{"compound": "uvarovite garnet Ca₃Cr₂Si₃O₁₂", "method": "r²SCAN+D3", "remark": "in its own antiferromagnetic order", "magnetic moment per formula unit [μB]": 0.00}
{"compound": "ZrCoHg", "space_group": "P6̄2m", "method": "OFR2", "remark": "doubtful", "total magnetic moment per formula unit [μB]": 0.33}
{"compound": "CeIrAl4Si2", "space_group": "P4/mmm", "method": "r²SCAN", "total spin moment per formula unit [μB]": 0.00}
{"compound": "MnFeO(PO4)", "space_group": "C2/c", "method": "r²SCAN", "total spin moment per formula unit [μB]": 0.00}
{"compound": "Pd₂Au₃", "space_group": "C2/c", "method": "r²SCAN", "magnetic moment [μB/formula unit]": 0.00}
{"compound": "Rb₂BeSnTe₄", "space_group": "C2/c", "method": "r²SCAN+rVV10", "magnetic moment per formula unit [μB]": 0.00}
{"compound": "RuNbO₄", "space_group": "Cmmm", "method": "vdW-DF-C09", "magnetic moment [μB/formula unit]": 0.82}
{"compound": "Rb₂K₂OsO₄", "space_group": "C2/m", "method": "r²SCAN", "total magnetic moment [μB per formula unit]": 0.00}
{"compound": "CsSrH3", "space_group": "Pm-3m", "method": "r²SCAN", "total magnetic moment [μB/formula unit]": 0.00}
{"compound": "HoSI", "space_group": "R3̄m", "method": "GGA-PBE", "remark": "4f moments left out", "net moment [μB/formula unit]": 0.00}
{"compound": "InGa₂Se₃", "space_group": "P3̄1m", "method": "vdW-DF3-opt2", "total spin moment per formula unit [μB]": 0.00}
{"compound": "LiAg₂", "space_group": "P3̄m1", "method": "r²SCAN+rVV10", "total spin moment [μB/formula unit]": 0.00}
{"compound": "Mg₃Sc₆Zr₂Te₁₄Se₂", "space_group": "R3m", "method": "r²SCAN", "magnetic moment [μB per formula unit]": 0.00}
{"compound": "KAgIn", "space_group": "Cmcm", "method": "r²SCAN", "net moment per formula unit [μB]": 0.00}
{"compound": "SrIn2UCl8", "space_group": "Pmmm", "method": "r²SCAN+rVV10", "magnetic moment per formula unit [μB]": 2.00}
{"compound": "La₄InGa", "space_group": "C2/m", "method": "r²SCAN", "magnetic moment per formula unit [μB]": 0.00}